{"compound": "Ti₂GeSi", "space_group": "P2₁/m", "system": "neutral missing Ti atom (VTi), 2e site (0.36, 0.25, 0.69), under Ti-rich conditions", "method": "r²SCAN", "unrelaxed defect formation energy [eV]": 3.07, "Δμ_tot [Bohr magnetons]": 0.0}
{"compound": "Ag₂MgGaF₇ weberite", "system": "neutral missing Ga atom (VGa), Ga-rich", "method": "r²SCAN", "unrelaxed defect formation energy [eV]": 13.30}
{"compound": "Ca4Bi2O", "space_group": "I4/mmm", "system": "neutral Bi vacancy, Bi-rich", "method": "r2SCAN+rVV10", "unrelaxed defect formation energy [eV]": 4.22}
{"compound": "wurtzite-stannite Cu₂MgSiSe₄", "system": "neutral missing Si atom (VSi), Si-rich", "method": "r²SCAN", "unrelaxed defect formation energy [eV]": 3.77}